[DFT-r2SCAN] Ag1 Bi1 Mg3 (P2_1/m): elastic constant (C46) = -0.5 GPa
[DFT-r2SCAN] Y4Ni3Ge (Pmm2): elastic constant (C11) = 110 GPa, elastic constant (C12) = 66.2 GPa, elastic constant (C13) = 63.8 GPa, elastic constant (C22) = 114 GPa, elastic constant (C23) = 72.4 GPa, elastic constant (C33) = 95.4 GPa
[a hydrogen-like model (on r²SCAN's band mass)] Cd1 Cu2 S2 Se2 Sn1 (C2), point defect Na_i (remark: a hydrogen-like estimate): defect's donor level, below the conduction-band bottom = 0.01 eV, defect's deepest level, from the nearer band edge = 0.01 eV
[DFT-r2SCAN] Ir1 Pd1 Pt1 (C2/m): reflectance (450 nm) = 75 %, reflectance (550 nm) = 78 %, reflectance (633 nm) = 79 %, reflectance (650 nm) = 79 %
[DFT-r2SCAN] stannite Cu2MnGeSe4: electron mass (in the ab plane) = 0.18 m_e, electron mass (along c) = 0.16 m_e
[DFT-r2SCAN] Au2B2SeS3 (C2) (remark: signs depend on the cell's orientation): second-harmonic coefficient (d16) = -39.8 pm/V, second-harmonic coefficient (d22) = -30.0 pm/V, second-harmonic coefficient (d14) = 15.9 pm/V, second-harmonic coefficient (d23) = 6.76 pm/V
[DFT-r2SCAN] Ba2 K1 O10 Ta3 (P4/mmm): quadrupole coupling size (Ba) = 18.7 MHz, highest NQR line (Ba) = 9.33 MHz
[r²SCAN+rVV10] Ag1 Au1 Ba1 Se4 Sn1 (C2): elastic constant (C46) = -3.2 GPa